Q: What does HSE06 give for interstitial oxygen in cubic perovskite BaSnO3?
A: The ZPL (e⁻ capture at q = +1) is 1.95 eV, the Franck–Condon shift for electron capture at charge +1 is 1.10 eV, the average phonon energy ⟨ħω⟩ for electron trapping at a defect of charge +1 is 105 meV, the lower bound to the Huang-Rhys S factor for electron capture at a centre in charge state +1 is 10.5, the classical activation energy for non-radiative electron capture by a centre of charge +1 is 0.16 eV and the vertical emission energy for radiative electron capture by the +1 state is 0.85 eV.

Q: What does PBEsol give for V12CuGe3 (Pmmm, No. 47)?
A: The magnetization M is 0.0 μB/atom.

Task: estimate the r2SCAN result for BaSr17 (C2/m).
Answer: volume scaling exponent of the magnetic moment 0.01

Task: estimate the r2SCAN+rVV10 result for RbHgBrF2 (P2_1/m, No. 11).
Answer: energy above hull (E_hull) 45 meV atom⁻¹, cohesive energy 2.79 eV atom⁻¹, ρ 5.57 g/cm3 and ΔHf (incl. SOC) -1.816 eV atom⁻¹